Simulation summary

HSE06+SOC gives Ba3As2P (P-62m) an undoped conductivity σ along lattice vector a divided by scattering time τ at 600 K of 0.00027 ×10¹⁸ per Ω m s, an undoped conductivity σ along lattice vector a divided by scattering time τ at 900 K of 0.0099 ×10¹⁸ per Ω m s, a σ_c/τ (undoped, 600 K) of 0.0019 ×10¹⁸ per Ω m s and a σ_c/τ (undoped, 900 K) of 0.084 ×10¹⁸ per Ω m s. r²SCAN+rVV10 predicts that KCmCl4 (P-1) has a K 3p orbital occupancy per atom of 6.0, a potassium 3p band centre (filled states only, valence band top at zero) of -11.16 eV, a Cm 6d electron count per atom (filled states) of 1.7, a Cm 5f electron count per atom (filled states) of 7.1, a center of gravity of occupied Cm 5f states relative to the valence band edge E_v of -1.12 eV and a Cl 3p orbital occupancy per atom of 5.5. r²SCAN+rVV10 predicts that Bi6IrRh (C2/m) has a mean atoms-in-molecules (AIM) basin volume for Rh of 20.6 Å3, a mean atoms-in-molecules (AIM) basin volume for Ir of 23.7 Å3 and a mean atoms-in-molecules (AIM) basin volume for Bi of 30.0 Å3. r²SCAN predicts that Ru2AgZn9 (P4/mmm) has a compression modulus of 132 GPa. r²SCAN predicts that NiPdRhTi (Pmmm) has a C44 of 148 GPa, a C55 of 130 GPa and a C66 of 138 GPa. r²SCAN predicts that Ti6HfSiC4 (P-6m2) has a theoretical density of 5.847 g/cm³, a mean nearest-neighbor separation of 2.238 Å, an a-axis lattice constant of 3.072 Å, a unit cell dimension c of 18.82 Å and an average distance from the Hf site to its 12 nearest neighbors of 3.111 Å. r²SCAN+U gives CaFeO14P4V (P1) a C11 of 130 GPa, a C12 of 39.0 GPa, a C13 of 36.9 GPa, a C22 of 113 GPa, a C23 of 52.9 GPa and a C33 of 106 GPa. r²SCAN+rVV10 predicts that Ba3P4 (Fdd2) has an enthalpy of formation of -1.2 eV per atom.